DFT results

1. SrCa2RhO6 [P21/c]: DFT-r2SCAN VB1–VB2 splitting in the spin channel of the VBM 0.00 eV
2. Rb3Mg2NpSe6 [C2/m]: r2SCAN+rVV10 VB1–VB2 splitting in the spin channel of the VBM 0.06 eV
3. MnGaTaO6 [P4_2nm]: r2SCAN+U VB1–VB2 splitting in the spin channel of the VBM 0.35 eV
4. V5S8 [C2/m]: DFT-r2SCAN VB1–VB2 splitting in the spin channel of the VBM 0.33 eV
5. Ba3FeNb2O9 [C2/m]: r2SCAN+U VB1–VB2 splitting in the spin channel of the VBM 1.22 eV
6. Rb2Pr2PaSe6 [C2/m]: r2SCAN+rVV10 VB1–VB2 splitting in the spin channel of the VBM 1.76 eV, energy distance to the opposite-spin VBM 1.79 eV
7. Rb3CoCl5 [I4/mcm]: r2SCAN+U+rVV10 VB1–VB2 splitting in the spin channel of the VBM 0.02 eV
8. YUO4 [R-3m]: r2SCAN+U VB1–VB2 splitting in the spin channel of the VBM 1.82 eV
9. Rb2LiFeCl6 [Fm-3m]: r2SCAN+U VB1–VB2 splitting in the spin channel of the VBM 0.00 eV
10. CoPdO3 [R-3]: r2SCAN+U VB1–VB2 splitting in the spin channel of the VBM 0.00 eV
11. Ba2Cu2UTe5 [C2/m]: r2SCAN+rVV10 VB1–VB2 splitting in the spin channel of the VBM 0.01 eV
12. KPdAlF6 [P312]: DFT-r2SCAN VB1–VB2 splitting in the spin channel of the VBM 0.04 eV
13. KAgMoBr6 [C2/c]: r2SCAN+U+rVV10 VB1–VB2 splitting in the spin channel of the VBM 0.00 eV
14. AmI3O9 [P2_1/c]: DFT-r2SCAN VB1–VB2 splitting in the spin channel of the VBM 0.00 eV, energy distance to the opposite-spin VBM 1.68 eV
15. CuNiAlF6 [P-31c]: r2SCAN+U VB1–VB2 splitting in the spin channel of the VBM 0.00 eV
16. Rb2KCeF6 [P21/c]: r2SCAN+U VB1–VB2 splitting in the spin channel of the VBM 0.00 eV